{"compound": "zinc-blende GaAs", "space_group": "F-43m", "method": "r²SCAN+rVV10", "elongation of the Wulff shape": 1, "Wulff shape flatness": 1, "percentage of total facet area from the dominant form in the equilibrium morphology [%]": 94, "weighted surface energy γ̄ (Wulff shape) [J m-2]": 0.87, "formation energy ΔE_f for a 5 nm crystallite [eV per atom]": -0.281, "ECS sphericity": 0.92, "measured": "surface energy 0.73 J/m² (single crystal, (110) face, indentation bend fracture)"}
{"compound": "Sm2In3Sn3", "space_group": "Pmmm", "method": "r²SCAN+rVV10", "elongation of the Wulff shape": 1.01, "Wulff shape flatness": 1.01, "weighted surface energy γ̄ (Wulff shape) [J m-2]": 0.77, "formation energy ΔE_f for a 5 nm crystallite [eV per atom]": -0.417, "ECS sphericity": 0.91}
{"compound": "Ta4Nb2C5", "space_group": "C2/m", "method": "r²SCAN", "elongation of the Wulff shape": 1.03, "Wulff shape flatness": 1.002, "percentage of total facet area from the dominant form in the equilibrium morphology [%]": 67, "weighted surface energy γ̄ (Wulff shape) [J m-2]": 1.94, "formation energy ΔE_f for a 5 nm crystallite [eV per atom]": -0.491, "ECS sphericity": 0.81}
{"compound": "AlB2", "space_group": "P6/mmm", "method": "r²SCAN", "elongation of the Wulff shape": 1, "Wulff shape flatness": 1.56, "percentage of total facet area from the dominant form in the equilibrium morphology [%]": 44, "weighted surface energy γ̄ (Wulff shape) [J m-2]": 1.45, "formation energy ΔE_f for a 5 nm crystallite [eV per atom]": 0.055, "ECS sphericity": 0.92}
{"compound": "ScGa(BO3)2", "space_group": "R-3", "method": "r²SCAN", "elongation of the Wulff shape": 1, "Wulff shape flatness": 1.33, "percentage of total facet area from the dominant form in the equilibrium morphology [%]": 74, "weighted surface energy γ̄ (Wulff shape) [J m-2]": 1.00, "formation energy ΔE_f for a 5 nm crystallite [eV per atom]": -2.730, "ECS sphericity": 0.89}
{"compound": "MgSc2Si2O8", "space_group": "P2_1/c", "method": "r²SCAN", "elongation of the Wulff shape": 1.09, "Wulff shape flatness": 1.29, "percentage of total facet area from the dominant form in the equilibrium morphology [%]": 27, "weighted surface energy γ̄ (Wulff shape) [J m-2]": 1.21, "formation energy ΔE_f for a 5 nm crystallite [eV per atom]": -3.239, "ECS sphericity": 0.92}
{"compound": "Cu(BF4)F", "space_group": "C2/c", "method": "r²SCAN", "elongation of the Wulff shape": 3.17, "Wulff shape flatness": 1.25, "percentage of total facet area from the dominant form in the equilibrium morphology [%]": 67, "weighted surface energy γ̄ (Wulff shape) [J m-2]": 0.244, "formation energy ΔE_f for a 5 nm crystallite [eV per atom]": -2.503, "ECS sphericity": 0.75}
{"compound": "Ta2VC3", "space_group": "C2/m", "method": "r²SCAN", "elongation of the Wulff shape": 1.03, "Wulff shape flatness": 1, "weighted surface energy γ̄ (Wulff shape) [J m-2]": 1.588, "formation energy ΔE_f for a 5 nm crystallite [eV per atom]": -0.460, "ECS sphericity": 0.81}